Computed values

Compound & Space group & Case & Theory & Electronic density of states near the Fermi level (within about 0.4 eV) [states/eV per atom] \\
\hline
rhombohedral Ag8LaTe6 & R-3 & substitutional Sb impurity at the Ag site (Sb_Ag) (7-fold site), 1 in every 16 substituted & r²SCAN+rVV10 & 0.073 \\